Computed values

With r²SCAN, we obtain for La4AgAu3 in Pm an interband ε2 (3 eV) of 6.2 and an interband ε2 (5 eV) of 6.1. Calculations on monoclinic strontium molybdenum oxide Sr3MoO6 in C2/m, #12 with HSE06 yield a shortest distance from Mo to its first shell of neighbours of 1.914 Å and a longest distance from Mo to its first shell of neighbours of 1.915 Å. With r²SCAN, we obtain for the tetragonal Sc4AsS3(100) surface in I4/mmm, #139 (outermost layer Sc4AsS3, subsurface Sc4AsS3) a work function of 3.0 eV. With r²SCAN with spin–orbit coupling, we obtain for p-type transport in orthorhombic scandium platinum silicide ScPt2Si in Cmcm, #63 (remark: The undoped crystal's own electrons and holes change the coefficient by 10 μV/K or more up to 10²¹ per cm³ at 300 K, up to 10²¹ at 600 K and up to 10²¹ at 900 K, and the second set's often at heavier doping and lower temperature too. Those values hang on the overlap, and on giving electrons and holes the same relaxation time) a Seebeck coefficient at 600 K (doping 1e+18 per cm³) of 6 μV/K, a Seebeck coefficient at 600 K (doping 1e+19 per cm³) of 6 μV/K, a Seebeck coefficient at 600 K (doping 1e+20 per cm³) of 6 μV/K and a Seebeck coefficient at 600 K (doping 1e+21 per cm³) of 5 μV/K. Calculations on monoclinic strontium platinum bromide Sr2PtBr8 in C2/m, #12 with r²SCAN with spin–orbit coupling yield a valence spin splitting of 0.00 meV, a valence spin splitting coefficient α of 0.00 eV Å, a conduction spin splitting of 0.00 meV and a conduction spin splitting coefficient α of 0.00 eV Å. Calculations on tetragonal AuI(001)/cubic InP(100) with r²SCAN+rVV10 yield a work of separation of 0.345 J/m², a shortest distance across of 3.32 Å and an interface dipole of -0.788 eV. Calculations on SrMg2F6 in P-31m with r²SCAN yield an electronic permittivity of 1.96, an ionic permittivity of 4.04, a refractive index of 1.40, a birefringence of 0.000, a reflectance below the gap of 0.028 and an electronic polarisability of 7.07 Å³ per formula unit. With r²SCAN, we obtain for tetragonal intermetallic Mg3NiAg2 in P4/mmm, #123 a shear modulus of 34.7 GPa, a Young's modulus of 90.5 GPa, a Poisson ratio of 0.30, a density of 5.79 g/cm³, a hydrostatic bulk modulus of 76.6 GPa and a universal anisotropy index of 2.3. Calculations on a N-on-P substitution in tetragonal magnesium phosphide MgP2 in P4_32_12, #96 (8b site (0.02, 0.02, 0.63), under growth conditions most favorable to the defect) with r²SCAN with HSE06 band edges yield a formation energy with Fermi level in mid gap of 1.66 eV. Calculations on hexagonal titanium chromium vanadium carbide TiCr2VC2 in P6_3/mmc, #194 (keeping the TiCr2AlC2 lattice) with r²SCAN (remark: doubtful) yield a density of states within about 0.4 eV of the Fermi level of 0.622 states/eV per atom, a spin polarisation near the Fermi level of -8.08 % and a largest spin moment on one atom of 1.840 μB. Calculations on rhombohedral Rb6SiF12 in R-3, #148 with HSE06 yield a calculated gap of one spin of 8.64 eV. Calculations on trigonal yttrium copper selenide YCuSe2 in P3m1, #156 with r²SCAN+rVV10 yield a net moment of 0.0 μB per atom. Calculations on rhombohedral sodium phosphide Na3P4 in R-3c, #167 with HSE06 yield a calculated band gap of 2.1 eV. With HSE06, we obtain for Ca migration by the interstitial mechanism in Y2O3 in Ia-3 (bixbyite, charge +2) a migration barrier (in all three dimensions) of 1.60 eV. Calculations on orthorhombic intermetallic La3Ni in Pnma, #62 with r²SCAN yield an electrons per atom (filled shells, La 5d) of 2.3, a band centre from the Fermi level (filled shells, La 5d) of -1.28 eV, an electrons per atom (filled shells, La 4f) of 0.1, a band centre from the Fermi level (filled shells, La 4f) of -1.17 eV, an electrons per atom (filled shells, Ni 3d) of 8.8 and a band centre from the Fermi level (filled shells, Ni 3d) of -2.11 eV. Calculations on orthorhombic hafnium zirconium carbide HfZr2C2 in Immm, #71 with r²SCAN yield a unscreened plasma energy of free electrons of 4.10 eV, a least unscreened plasma energy over polarisations of 3.10 eV, a lowest plasmon of 18.81 eV, a sunlight absorbed by an opaque piece of 52 %, a daylight through a 10 nm film of 37 % and a width of hyperbolic range of 0.00 eV.